First-principles data

PBEsol run on monoclinic Cu2SiSe3 in Cc, #9 finished: conventional cell volume (Z = 4) = 487.9 Å³
r2SCAN run on hexagonal Al3Ta2C4 in P63/mmc, #194 finished: conventional cell volume = 200.5 Å³, number of formula units Z = 2
vdW-DF run on rhombohedral ordered Sc0.4In0.4Al0.2N in R3m, #160 finished: conventional cell volume (hexagonal axes) = 360.1 Å³, number of atoms in the cell = 30
PBE run on monoclinic AlCoLiNaO4 in Cm, #8 finished: conventional cell volume (Z = 2) = 145.6 Å³